Ag2CuSn [F-43m] by r2SCAN -> unit cell volume 278.6 Å³, number of atoms in the cell 16
ZrMnZn4 [F-43m] by LDA -> unit cell volume (Z = 4) 328.0 Å³, volume per atom 13.67 Å³
ZnGeF4 [Pnma] by r2SCAN -> unit cell volume 385.2 Å³, number of formula units Z 4
Nb5Ga3 [I4/mcm] by r2SCAN -> unit cell volume (Z = 4) 537.9 Å³, volume per atom 16.81 Å³
Ba2CdO3 [Immm] by r2SCAN -> unit cell volume (12 atoms) 218.9 Å³
TiTaAl2 [Pmmm] by r2SCAN -> unit cell volume (4 atoms) 65.11 Å³
La6AlGe2 [Immm] by r2SCAN -> unit cell volume 1125 Å³, number of formula units Z 4
K2LiScBr6 [I4/m] by PBEsol -> unit cell volume (20 atoms) 570.4 Å³
SrRhNi [Imma] by PBEsol -> unit cell volume 206.9 Å³, number of atoms in the cell 12
MnAl2Si [P42/mnm] by r2SCAN -> unit cell volume 241.9 Å³, number of atoms in the cell 16, volume per atom 15.12 Å³
Sr4CdTl3 [I4/mmm] by r2SCAN+rVV10 -> unit cell volume 523.8 Å³, number of atoms in the cell 16
FeNi2 [Cmcm] by r2SCAN -> unit cell volume 131.8 Å³, number of atoms in the cell 12, volume per atom 10.98 Å³